When the C-Zr pair (C_O–Zr_In) in bixbyite indium(III) oxide is calculated with HSE06 hybrid DFT (remark: the host may rearrange around C_O–Zr_In(+5); C_O–Zr_In(+5) may not be converged), the net magnetic moment of the defect with charge +5 is 0 μ_B.

We ran HSE06 hybrid DFT on C on Ga's site next to P on N's site in wurtzite GaN in P63mc (remark: C_Ga–P_N(+1) can rearrange into a lower defect; C_Ga–P_N can rearrange into a lower defect) and found that its net magnetic moment of the defect with charge +1 is 0 μ_B.

When the N-vacancy pair (N_Se–Vac_W) in 2H-tungsten diselenide in #194 is calculated with HSE06 hybrid DFT (remark: another spin is within 0.1 eV), the net magnetic moment of the defect with charge -1 is 2 μ_B.

We ran HSE06 hybrid DFT on the F-N pair (F_O–N_O) in bixbyite scandia and found that its net magnetic moment of the defect with charge +3 is 1 μ_B, its net magnetic moment of the defect with charge +2 is 0 μ_B, its net magnetic moment of the defect with charge +1 is 1 μ_B, its net magnetic moment of the defect with charge 0 is 0 μ_B, its net magnetic moment of the defect with charge -1 is 1 μ_B and its net magnetic moment of the defect with charge -2 is 0 μ_B.